[HSE12] FeSbAs [Pmn2₁]: unit cell volume = 102.2 Å³, number of atoms in the cell = 6, volume per atom = 17.03 Å³
[PBE+D3(BJ)] PtS2 [P-3m1]: unit-cell volume (3 atoms) = 51.79 Å³
[r2SCAN] Cu₄Mg₂SiGeSe₄S₄ [Amm2]: volume of the unit cell (32 atoms) = 655.4 Å³, volume per atom = 20.48 Å³
[r2SCAN] HfWC2 [P63/mmc]: unit cell volume = 89.44 Å³, number of atoms in the cell = 8
[r2SCAN] Ti₃O₃N₂ [Cm]: cell volume (32 atoms) = 364.2 Å³
[r2SCAN] Cu₂P₂SeS [Cc]: volume of the unit cell = 436.8 Å³, number of formula units Z = 4
[PET-OMat-S (machine-learned potential)] Mn₃Co₂RuGe₆ [Cmmm]: unit-cell volume (Z = 2) = 359.8 Å³
[HSE06] Ba₆Lu₂W₃O₁₈ [R3̄m]: unit cell volume (hexagonal axes, 87 atoms) = 1267 Å³
[r2SCAN+rVV10] PtSnSe [Pca21]: unit cell volume = 248.9 Å³, number of atoms in the cell = 12, volume per atom = 20.74 Å³
[SevenNet-l3i5 (machine-learned potential)] Mg₃ZnO₄ [Pm3̄m]: volume of the conventional unit cell (8 atoms) = 78.33 Å³
[r2SCAN] vanadium disilicide (VSi₂) [I4/mmm]: unit cell volume = 75.36 Å³, number of formula units Z = 2, volume per atom = 12.56 Å³
[r2SCAN+D4] RbZn2BO3Cl2 [R32]: unit cell volume (hexagonal axes) = 579.4 Å³, number of formula units Z = 3, volume per atom = 21.46 Å³
[HSE06] Mg₃₈GeO₄₀ [Cmmm]: unit cell volume = 1482 Å³, number of atoms in the cell = 158, volume per atom = 9.380 Å³
[SevenNet-l3i5 (machine-learned potential)] Sn3CdSSe3 [R3m]: volume of the unit cell (hexagonal axes, Z = 3) = 634.5 Å³, volume per atom = 26.44 Å³
[HSE06] HfCu3Se2S2 [Cmm2] (remark: doubtful: it relaxed to a cell whose proportions differ from the given one's by over 8%): unit cell volume (16 atoms) = 365.7 Å³, volume per atom = 22.85 Å³
[r2SCAN] LaAg₃Al₂ [P6/mmm]: volume of the conventional unit cell (6 atoms) = 121.4 Å³
[r2SCAN] Zr₃BTe [Cmcm]: unit cell volume = 390.8 Å³, number of formula units Z = 4
[r2SCAN] Nb₂Mo₂N₃ [I4/mmm]: conventional cell volume (14 atoms) = 159.0 Å³
[r2SCAN+rVV10] Au(SO₃)Br [P1̄]: conventional cell volume = 424.3 Å³, number of atoms in the cell = 24, volume per atom = 17.68 Å³
[r2SCAN] LaZrTa3O11 [P6322]: cell volume V = 431.7 Å³, number of atoms in the cell = 32
[r2SCAN] YSc₂Pd₃ [P4/mmm]: volume of the conventional unit cell (Z = 1) = 114.1 Å³
[LDA] InGaSe₂ [Cm]: cell volume V (8 atoms) = 185.5 Å³
[MACE-MPA-0 (machine-learned potential)] Ga2Al2NP3 [P3m1]: conventional cell volume = 145.7 Å³, number of atoms in the cell = 8
[LDA] In2Ga2S3Te [Pm] (remark: doubtful: it relaxed to a cell whose proportions differ from the given one's by over 8%): unit cell volume (8 atoms) = 182.2 Å³
[r2SCAN+SOC] Pt₇Ga [Fm3̄m]: volume of the conventional unit cell = 484.3 Å³, number of atoms in the cell = 32
[PET-OMat-S (machine-learned potential)] Ni₆InBi [Pmm2]: conventional cell volume = 107.6 Å³, number of formula units Z = 1
[PET-OMat-S (machine-learned potential)] calcite-type scandium borate [R3̄c]: volume of the unit cell (hexagonal axes) = 308.3 Å³, number of atoms in the cell = 30
[r2SCAN] NaNbN2 [I-42d]: volume of the conventional unit cell (Z = 4) = 249.4 Å³, volume per atom = 15.59 Å³
[r2SCAN] brenkite (Ca₂(CO₃)F₂): cell volume V (Z = 4) = 372.8 Å³
[WC] TaAl [P4/nmm]: cell volume = 68.42 Å³, number of formula units Z = 2
[r2SCAN] ScPt₉In₂ [P4/mmm]: conventional cell volume (Z = 1) = 192.4 Å³, volume per atom = 16.03 Å³
[LDA] Sc₃AgAl₂ [P4/mmm]: conventional cell volume = 110.4 Å³, number of atoms in the cell = 6